According to DFT (r2SCAN), Mg8IrCu2 (C2/m) has a unit-cell volume of 399.1 Å³ and a number of formula units Z of 2.
According to PET-OMat-S (machine-learned potential), Ba2InO3Br (P4/nmm) has a conventional cell volume of 295.6 Å³ and a number of formula units Z of 2.
At the r²SCAN+rVV10 level, Cs2Sc2TeSe3 (P3m1) shows a volume of the conventional unit cell of 241.8 Å³, a number of formula units Z of 1 and a volume per atom of 30.22 Å³.
At the DFT (PBE) level, CdPb3STe3 (Pmm2) shows a unit cell volume (8 atoms) of 338.3 Å³.
According to HISS, Ba3In2As3P (C2) has a cell volume of 1140 Å³ and a number of formula units Z of 4.
According to DFT (r2SCAN), LiNbO3-type NiTiO3 has a cell volume (hexagonal axes, 30 atoms) of 299.7 Å³ and a volume per atom of 9.990 Å³.
At the DFT (PBEsol) level, CeRuSi3 (I4mm) shows a cell volume (10 atoms) of 169.9 Å³.
According to PET-OMAD-S (machine-learned potential), Ca2BaTe3 (P-3m1) has a conventional cell volume (6 atoms) of 206.9 Å³ and a volume per atom of 34.48 Å³.
According to optB86b-vdW, perovskite EuMnO3 has a unit cell volume (Z = 4) of 221.4 Å³ and a volume per atom of 11.07 Å³.
According to DFT (r2SCAN), Cr3B4 (Immm) has a unit cell volume (Z = 2) of 109.9 Å³.
At the hybrid DFT (HSE06) level, SrFeSbO5 (C2/c) shows a cell volume V (32 atoms) of 440.0 Å³.
At the r²SCAN+U level, Li4NiNbO6 (C2) shows a unit cell volume of 213.6 Å³, a number of atoms in the cell of 24 and a volume per atom of 8.900 Å³.
According to DFT (PBEsol), Hf4CP4 (I4/mmm) has a unit cell volume of 415.9 Å³ and a number of atoms in the cell of 18.
At the DFT (r2SCAN) level, Ta5Ga2As (Fmmm) shows a volume of the conventional unit cell of 1055 Å³ and a number of atoms in the cell of 64.
According to SevenNet-l3i5 (machine-learned potential), Rh8Ni (I4/mmm) has a unit-cell volume of 250.9 Å³ and a number of formula units Z of 2.
According to MACE-MPA-0 (machine-learned potential), InAsO4 (P3_121) has a conventional cell volume (18 atoms) of 312.2 Å³.
At the r²SCAN+D3(BJ)+SOC level, SnSTe (I212121) shows a cell volume V of 402.9 Å³ and a number of formula units Z of 4.
According to DFT (r2SCAN), beta-NaFeO2-type LiGaSe2 has a volume of the conventional unit cell of 375.5 Å³, a number of formula units Z of 4 and a volume per atom of 23.47 Å³.
At the r²SCAN+rVV10 level, MoTcTe2 (Pm) shows a unit cell volume of 318.0 Å³ and a number of formula units Z of 3.
At the r²SCAN+rVV10 level, half-Heusler HfCoBi shows a volume of the unit cell (Z = 4) of 230.0 Å³.
According to rVV10, C24H10F24N10Co2 (P-1) has a unit cell volume of 814.8 Å³ and a number of formula units Z of 1.
According to hybrid DFT (HSE06), Sc2CuAl3 (P3m1) has a unit cell volume of 108.1 Å³ and a number of formula units Z of 1.
At the MACE-MPA-0+D3(BJ) (machine-learned potential) level, InPO4 (I4_1/amd) shows a unit cell volume (Z = 4) of 268.9 Å³.
According to AM05, ordered In0.5Al0.5Sb (R3m) has a volume of the conventional unit cell (hexagonal axes) of 767.4 Å³ and a number of atoms in the cell of 24.
According to HSEsol, Pd9AlIn2 (Immm) has a conventional cell volume (24 atoms) of 361.5 Å³.
According to PBE+D3(BJ), WSe3 (P-42_1m) has a unit cell volume (16 atoms) of 533.9 Å³ and a volume per atom of 33.37 Å³.
According to DFT (r2SCAN), V2CuRuNi2Ga2 (C222) has a cell volume V of 199.8 Å³ and a number of formula units Z of 2.
At the PET-OMat-S (machine-learned potential) level, Sn5S2Se2Te (Imm2) shows a cell volume of 559.6 Å³ and a number of formula units Z of 2.
At the DFT (r2SCAN) level, Sc5Ag4Al (P4/mmm) shows a unit cell volume (Z = 1) of 198.4 Å³.
According to DFT (r2SCAN), Ni12CuSn3 (P4/mmm) has a unit cell volume (16 atoms) of 193.8 Å³.
At the PET-MAD-S 1.6 (machine-learned potential) level, ordered W0.5Mo0.5Ru3 (P-6m2) shows a cell volume V (8 atoms) of 111.9 Å³ and a volume per atom of 13.99 Å³.
According to DFT (r2SCAN), cubic perovskite CaMoO3 (Pm-3m) has a unit-cell volume (5 atoms) of 60.86 Å³ and a volume per atom of 12.17 Å³.